Calculated properties

When Sr3GeN2 in P4/mbm is calculated with DFT (r2SCAN), the net moment is 0.0 μB per atom.